Calculated properties

With DFT (r2SCAN), we obtain for AgGeTaO5 in C2/c, monoclinic an electron mass (at 3° from the normal to the ab plane) of 0.53 m_e, an electron mass (along b) of 0.65 m_e and an electron mass (at 3° from a) of 1.0 m_e. Calculations on Ga2MgSiAs4 in I-42m, tetragonal with DFT (r2SCAN) yield an electron mass (in the ab plane) of 0.12 m_e and an electron mass (along c) of 0.15 m_e. With r²SCAN+rVV10, we obtain for PuS2Br2 in C2/m an electron mass (along a) of 28 m_e. With r²SCAN+rVV10, we obtain for FeLaCsS3 in P21/m, monoclinic an electron mass (along b) of 13 m_e and an electron mass (at 12° from [101]) of 49 m_e.